{"compound": "HgZn2Se3", "space_group": "Cc, no. 9", "system": "hole-type charge carriers", "method": "r2SCAN + spin-orbit coupling", "remark": "The undoped crystal's own electrons and holes change the coefficient by 10 μV/K or more up to 10¹⁸ per cm³ at 900 K, and the second set's often at heavier doping and lower temperature too. Those values hang on the gap, and on giving electrons and holes the same relaxation time. r2SCAN usually makes a gap too narrow. HSE06 gives these bands a gap of 1.32 eV", "Seebeck coefficient (1e+18 cm⁻³ doping, 300 K) [μV/K]": 488, "Seebeck coefficient (1e+19 cm⁻³ doping, 300 K) [μV/K]": 296, "Seebeck coefficient (1e+20 cm⁻³ doping, 300 K) [μV/K]": 131, "Seebeck coefficient (1e+21 cm⁻³ doping, 300 K) [μV/K]": 49}
{"compound": "Heusler GdPd2In", "system": "-1% biaxial strain parallel to (001)", "method": "optB88-vdW+U", "DOS within ~0.2 eV of E_F [states/eV per atom]": 0.570, "average Fermi velocity [10⁵ m/s]": 6.302, "spin polarization near the Fermi level [%]": 3.32, "largest local magnetic moment (spin contribution) [μ_B]": 6.913, "energy difference ΔE with respect to the unstrained lattice [meV/atom]": 1.244, "mean biaxial stress (tension positive) [GPa]": -0.958}
{"compound": "ordered Mg2Ge0.5Si0.5", "space_group": "P4/mmm, no. 123", "method": "r2SCAN", "highest polar LO phonon frequency [cm⁻¹]": 333}
{"compound": "TeBr3", "space_group": "Cm, no. 8", "method": "r2SCAN+D3(BJ)", "min. optical phonon freq. at Γ (imag. as negative) [cm⁻¹]": 30.86}
{"compound": "Mg8Zn2Ga3", "space_group": "Cmmm, no. 65", "method": "r2SCAN", "electron occupation of the 3d subshell per zinc atom": 10, "normalized first moment of the occupied Zn 3d projected density of states about E_F [eV]": -7.58, "electron occupation of the 4s subshell per gallium atom": 1.7, "normalized first moment of the occupied Ga 4s projected density of states about E_F [eV]": -6.08, "electron occupation of the 4p subshell per gallium atom": 3.4, "normalized first moment of the occupied Ga 4p projected density of states about E_F [eV]": -2.43}
{"compound": "VRuB3", "space_group": "Cmcm, no. 63", "method": "r2SCAN", "remark": "metallic, and in good metals electrons carry most of the heat", "B/G": 1.76, "longitudinal speed of sound [km/s]": 8.68, "transverse elastic wave velocity v_t [km/s]": 4.93, "mean sound velocity v_m [km/s]": 5.49, "Debye temperature [K]": 797, "minimum lattice thermal conductivity κ_min [W/m-K]": 2.5}
{"compound": "Ag2NiF4", "space_group": "Pbam, no. 55", "system": "at T = 300 K", "method": "r2SCAN+U", "κ_L ∥ a (within one 100 nm grain) [W/m-K]": 1.1, "κ_L along b in a single 100 nm grain [W/m-K]": 0.75, "single-grain lattice thermal conductivity κ_l (c axis, 100 nm grain) [W/m-K]": 1.9}
{"compound": "La6Bi3As2Se", "space_group": "C2/m", "method": "r2SCAN+rVV10", "Drude plasma frequency [eV]": 2.56, "RMS Fermi velocity [×10⁵ m/s]": 5.84, "ρ_0λ product [×10⁻¹⁶ Ω m²]": 44.9, "minimum plasma energy ħω_p [eV]": 2.24, "plasma frequency along the direction where it is highest [eV]": 2.80, "ρ × λ (best axis) [×10⁻¹⁶ Ω m²]": 38.5}
{"compound": "metanatrolite (Na2Al2Si3O10)", "space_group": "C2, no. 5", "method": "HSE06", "calculated band gap E_g [eV]": 6.43}
{"compound": "ordered Cs0.25K0.25Rb0.5NaTe", "space_group": "I4mm, no. 107", "method": "r2SCAN", "calculated direct band gap [eV]": 2.580}
{"compound": "CsO(011) [Immm]/SrTiO3(110) [Pm-3m] stack", "method": "r2SCAN+rVV10 with HSE06 band edges", "band offset VBM(CsO) − VBM(SrTiO3) [eV]": 2.51, "band offset CBM(CsO) − CBM(SrTiO3) [eV]": 2.41}
{"compound": "Bi2CoRuO8", "space_group": "Cmmm", "system": "at 600 K", "method": "r2SCAN+U", "κ_L ∥ a (within one 100 nm grain) [W/m-K]": 4.3, "κ_L along b in a single 100 nm grain [W/m-K]": 3.9, "single-grain lattice thermal conductivity κ_l (c axis, 100 nm grain) [W/m-K]": 4.4}
{"compound": "PuMoB4", "space_group": "Pbam", "method": "r2SCAN", "average Bader charge of Pu [e]": 1.51, "average Bader charge of Mo [e]": 0.79, "average Bader charge of B [e]": -0.57}
{"compound": "Zn2Cr5(PO4)6", "space_group": "P-1, no. 2", "method": "r2SCAN+U", "DOS effective mass m_d* of the conduction band [m₀]": 6.9, "electron effective density of states (Nc) at 300 K [cm^-3]": 4.6e+20, "E(next same-spin CB) − E(lowest CB) [eV]": 0.00, "density of states effective mass of holes [m₀]": 17, "N_V (300 K) [cm^-3]": 1.8e+21, "spacing between the uppermost valence band and the next one of like spin [eV]": 0.97}
{"compound": "HgH2P4O12", "space_group": "P21/c, no. 14", "method": "r2SCAN", "ΔE_hull [meV/atom]": 4, "E_coh [eV per atom]": 4.66, "ρ_calc [g cm⁻³]": 3.57, "formation energy with SOC [eV per atom]": -1.883}
{"compound": "La3PdCu3", "space_group": "Imm2, no. 44", "method": "r2SCAN", "elastic constant C11 [GPa]": 66.8, "elastic constant C12 [GPa]": 43.3, "elastic constant C13 [GPa]": 41.1, "elastic constant C22 [GPa]": 80.8, "elastic constant C23 [GPa]": 51.2, "elastic constant C33 [GPa]": 65.1}
{"compound": "SrNi2B2(1 1 1) slab", "space_group": "Cmcm, no. 63", "system": "B-terminated, with Ni beneath", "method": "r2SCAN", "direction-averaged surface stress (tensile positive) [N/m]": 0.6}
{"compound": "Zr3Mn2Au", "space_group": "P4/mmm, no. 123", "method": "r2SCAN", "ρλ product along the least favorable axis [×10⁻¹⁶ Ω m²]": 15.0, "transport spin polarization [%]": 30}
{"compound": "Y2AgAuS4", "space_group": "P-6m2, no. 187", "method": "r2SCAN+rVV10", "remark": "has imaginary modes; without LO-TO splitting", "ω_max(Γ) [cm⁻¹]": 409}
{"compound": "lithium monouranate (Li2UO4)", "space_group": "Pnma, no. 62", "method": "HSE06", "calculated band gap E_g [eV]": 3.97}
{"compound": "CoPd2Pt2", "space_group": "I4/mmm, no. 139", "method": "r2SCAN", "elastic constant C11 [GPa]": 399, "elastic constant C12 [GPa]": 104, "elastic constant C13 [GPa]": 167, "elastic constant C33 [GPa]": 279, "elastic constant C44 [GPa]": 92.4, "elastic constant C66 [GPa]": 45.2}
{"compound": "K2Os(NO)(NO2)2Cl3", "space_group": "P21/m, no. 11", "method": "r2SCAN", "splitting of the top two valence bands [eV]": 0.00}
{"compound": "BaCu2ZrS4", "space_group": "I222, no. 23", "method": "r2SCAN", "pressure coefficient of the band gap dE_g/dP [meV/GPa]": -120, "calculated hydrostatic deformation potential of the gap (dE_g/dlnV) [eV]": 3.88, "calculated logarithmic volume derivative of the minimum direct bandgap [eV]": 2.25, "bulk modulus of elasticity [GPa]": 32.5}
{"compound": "CaMg2Se2S", "space_group": "Imm2, no. 44", "method": "HSE06", "calculated band gap E_g [eV]": 3.44}